Task: estimate the r²SCAN+U and HSE06 result for monoclinic Ba3MnSb2O9 [#15].
Answer: frequency of the strongest IR mode 294 1/cm, integrated molar absorption coefficient of the strongest IR band 1278 km/mol, total IR intensity 9670 km/mol and highest LO frequency of the IR-active modes 722 1/cm

Task: estimate the r²SCAN+U and HSE06 result for monoclinic SrWF5 [#15].
Answer: frequency of the strongest IR mode 476 1/cm, integrated molar absorption coefficient of the strongest IR band 608 km/mol, total IR intensity 1769 km/mol and highest LO frequency of the IR-active modes 590 1/cm

Q: What does r2SCAN give for orthorhombic AgCuIn2Sn2S8 [#44]?
A: The frequency of the strongest IR mode is 215 1/cm, the integrated molar absorption coefficient of the strongest IR band is 1432 km/mol, the total IR intensity is 4530 km/mol and the highest LO frequency of the IR-active modes is 372 1/cm.

Q: What does r2SCAN give for orthorhombic LaAuOTe [#67]?
A: The frequency of the strongest IR mode is 403 1/cm, the integrated molar absorption coefficient of the strongest IR band is 1139 km/mol, the total IR intensity is 2941 km/mol and the highest LO frequency of the IR-active modes is 496 1/cm.

Task: estimate the r2SCAN result for CGGG garnet.
Answer: frequency of the strongest IR mode 345 1/cm, integrated molar absorption coefficient of the strongest IR band 2628 km/mol, total IR intensity 12845 km/mol and highest LO frequency of the IR-active modes 800 1/cm

Q: What does r2SCAN give for BaTiTeO6 [P312]?
A: The frequency of the strongest IR mode is 424 1/cm, the integrated molar absorption coefficient of the strongest IR band is 2006 km/mol, the total IR intensity is 7745 km/mol and the highest LO frequency of the IR-active modes is 723 1/cm.

Q: What does r2SCAN give for Ba3Si4P6 [P21/m]?
A: The frequency of the strongest IR mode is 452 1/cm, the integrated molar absorption coefficient of the strongest IR band is 855 km/mol, the total IR intensity is 5680 km/mol and the highest LO frequency of the IR-active modes is 502 1/cm.

Task: estimate the r2SCAN result for YCu2ScO2Se2 [P4mm].
Answer: frequency of the strongest IR mode 366 1/cm, integrated molar absorption coefficient of the strongest IR band 3386 km/mol, total IR intensity 6327 km/mol and highest LO frequency of the IR-active modes 594 1/cm

Task: estimate the r²SCAN+rVV10 and r²SCAN result for triclinic Li2C2N8·2H2O [#2].
Answer: frequency of the strongest IR mode 3196 1/cm, integrated molar absorption coefficient of the strongest IR band 7556 km/mol, total IR intensity 12772 km/mol and highest LO frequency of the IR-active modes 3325 1/cm

Q: What does r²SCAN+U and HSE06 give for orthorhombic BaTb2NiO5 [#71]?
A: The frequency of the strongest IR mode is 314 1/cm, the integrated molar absorption coefficient of the strongest IR band is 1588 km/mol, the total IR intensity is 6424 km/mol and the highest LO frequency of the IR-active modes is 796 1/cm.

Task: estimate the r2SCAN result for orthorhombic BiSc2SbO8 [#65].
Answer: frequency of the strongest IR mode 381 1/cm, integrated molar absorption coefficient of the strongest IR band 3982 km/mol, total IR intensity 11871 km/mol and highest LO frequency of the IR-active modes 768 1/cm

Q: What does r²SCAN+rVV10 and r²SCAN give for triclinic PtB2S4O16 [#2]?
A: The frequency of the strongest IR mode is 978 1/cm, the integrated molar absorption coefficient of the strongest IR band is 4638 km/mol, the total IR intensity is 18101 km/mol and the highest LO frequency of the IR-active modes is 1426 1/cm.

Task: estimate the r2SCAN result for orthorhombic Sn2IF3 [#20].
Answer: frequency of the strongest IR mode 284 1/cm, integrated molar absorption coefficient of the strongest IR band 688 km/mol, total IR intensity 2651 km/mol and highest LO frequency of the IR-active modes 441 1/cm

Task: estimate the r2SCAN result for monoclinic Ba2Hf3O8 [#12].
Answer: frequency of the strongest IR mode 271 1/cm, integrated molar absorption coefficient of the strongest IR band 2272 km/mol, total IR intensity 11115 km/mol and highest LO frequency of the IR-active modes 643 1/cm

Q: What does r²SCAN+U and HSE06 give for orthorhombic Na2Li3FeO4 [#58]?
A: The frequency of the strongest IR mode is 656 1/cm, the integrated molar absorption coefficient of the strongest IR band is 769 km/mol, the total IR intensity is 4330 km/mol and the highest LO frequency of the IR-active modes is 779 1/cm.

Task: estimate the r2SCAN result for monoclinic strontium hexahydroxozincate [#14].
Answer: frequency of the strongest IR mode 3668 1/cm, integrated molar absorption coefficient of the strongest IR band 997 km/mol, total IR intensity 7422 km/mol and highest LO frequency of the IR-active modes 3685 1/cm